r²SCAN run on Y3AgSiS7 [P63, #173], at T = 300 K finished: median speed (heat carriers along the best direction) = 2.1 km/s, median lifetime (heat carriers along the best direction) = 6.7 ps
r²SCAN+rVV10 run on KNdGeS4 [P21, #4], at T = 300 K finished: median speed (heat carriers along the worst direction) = 1.1 km/s, median lifetime (heat carriers along the worst direction) = 10 ps
r²SCAN run on CaIr(BO3)2 [R-3, #148], at T = 600 K finished: median speed (heat carriers along the best direction) = 2.7 km/s, median lifetime (heat carriers along the best direction) = 4.9 ps
r²SCAN+rVV10 run on MgGa2Se2S2 [R-3m], at 300 K finished: median speed (heat carriers along the best direction) = 2.0 km/s, median lifetime (heat carriers along the best direction) = 29 ps
r²SCAN run on ScSeS [C2/m, #12], at T = 600 K finished: median speed (heat carriers along the best direction) = 2.2 km/s, median lifetime (heat carriers along the best direction) = 5.0 ps
r²SCAN run on CuHPO4 [R-3, #148], at T = 300 K finished: median speed (heat carriers) = 2.9 km/s, median lifetime (heat carriers) = 11 ps
r²SCAN+rVV10 run on PdSO3 [P21/m, #11], at T = 600 K finished: median speed (heat carriers) = 3.4 km/s
r²SCAN run on moganite-type AlPO4 [P2/c, #13], at T = 600 K finished: median speed (heat carriers) = 2.8 km/s
r²SCAN run on TiGeO4 [P21/c, #14], at T = 300 K finished: median speed (heat carriers) = 4.4 km/s
r²SCAN run on Sr2Ag(BO3)2 [C2/m, #12], at T = 600 K finished: median speed (heat carriers along the best direction) = 2.2 km/s, median lifetime (heat carriers along the best direction) = 0.83 ps
r²SCAN+rVV10 run on ordered ZrSe0.5S1.5 [C2/m, #12], at T = 300 K finished: median speed (heat carriers along the worst direction) = 1.7 km/s, median lifetime (heat carriers along the worst direction) = 47 ps
r²SCAN+U+rVV10 run on MoO(PO4) [P4/n, #85], at T = 300 K finished: median speed (heat carriers along the best direction) = 2.7 km/s, median lifetime (heat carriers along the best direction) = 14 ps
r²SCAN+U run on ZnCo4O8 [C2/m], at 300 K finished: median speed (heat carriers along the worst direction) = 3.0 km/s, median lifetime (heat carriers along the worst direction) = 9.0 ps
r²SCAN run on GdZnAsO [P4/nmm], at 300 K finished: median speed (heat carriers along the worst direction) = 1.8 km/s, median lifetime (heat carriers along the worst direction) = 36 ps
r²SCAN run on Na2BO2(OH) [Pnma, #62], at T = 300 K finished: median speed (heat carriers along the worst direction) = 2.4 km/s
r²SCAN+rVV10 run on AgAuSe [P21, #4], at T = 300 K finished: median speed (heat carriers along the worst direction) = 0.79 km/s, median lifetime (heat carriers along the worst direction) = 13 ps
r²SCAN run on MgPt(BO3)2 [R-3, #148], at T = 300 K finished: median speed (heat carriers along the best direction) = 3.0 km/s, median lifetime (heat carriers along the best direction) = 24 ps
r²SCAN run on CaWO4 [P2/c, #13], at T = 300 K finished: median speed (heat carriers along the best direction) = 2.2 km/s, median lifetime (heat carriers along the best direction) = 2.9 ps
r²SCAN run on BaTiOF4 [Pbcm, #57], at T = 300 K finished: median speed (heat carriers along the worst direction) = 1.4 km/s, median lifetime (heat carriers along the worst direction) = 4.8 ps
r²SCAN run on BaGeTeO6 [P-6c2, #188], at T = 300 K finished: median speed (heat carriers along the best direction) = 2.2 km/s, median lifetime (heat carriers along the best direction) = 14 ps
r²SCAN run on fluoborite (Mg3(BO3)F3), at T = 600 K finished: median speed (heat carriers along the worst direction) = 2.9 km/s, median lifetime (heat carriers along the worst direction) = 3.8 ps
r²SCAN+rVV10 run on AuAsSe [Pca21, #29], at T = 600 K finished: median speed (heat carriers along the worst direction) = 0.93 km/s, median lifetime (heat carriers along the worst direction) = 37 ps
r²SCAN+rVV10 run on ordered HfSe1.5S0.5 [Pmn21, #31], at T = 600 K finished: median speed (heat carriers along the best direction) = 2.4 km/s, median lifetime (heat carriers along the best direction) = 10 ps
r²SCAN run on K3Cr11S18 [C2/m, #12], at T = 600 K finished: median speed (heat carriers along the best direction) = 2.0 km/s, median lifetime (heat carriers along the best direction) = 2.1 ps
r²SCAN run on CuWO4 [P-1, #2], at T = 600 K finished: median speed (heat carriers along the best direction) = 2.1 km/s, median lifetime (heat carriers along the best direction) = 6.1 ps
r²SCAN run on K2LiVO4 [C2/m, #12], at T = 300 K finished: median speed (heat carriers) = 2.4 km/s
r²SCAN run on SrSiO3 [Pna21], at 300 K finished: median speed (heat carriers along the best direction) = 2.6 km/s, median lifetime (heat carriers along the best direction) = 9.2 ps
r²SCAN+U run on MnF4 [I41/a, #88], at T = 600 K finished: median speed (heat carriers along the worst direction) = 1.7 km/s, median lifetime (heat carriers along the worst direction) = 4.8 ps
r²SCAN run on CuMgO2 [I41/amd], at 600 K finished: median speed (heat carriers along the best direction) = 3.8 km/s, median lifetime (heat carriers along the best direction) = 5.6 ps
r²SCAN+rVV10 run on monoclinic InSe [C2/m, #12], at T = 300 K finished: median speed (heat carriers along the worst direction) = 0.97 km/s, median lifetime (heat carriers along the worst direction) = 20 ps
r²SCAN run on KV5Se8 [Cm, #8], at T = 300 K finished: median speed (heat carriers along the worst direction) = 1.5 km/s, median lifetime (heat carriers along the worst direction) = 13 ps
r²SCAN run on BaSi(PO4)2 [C2/m, #12], at T = 600 K finished: median speed (heat carriers along the best direction) = 3.0 km/s, median lifetime (heat carriers along the best direction) = 0.60 ps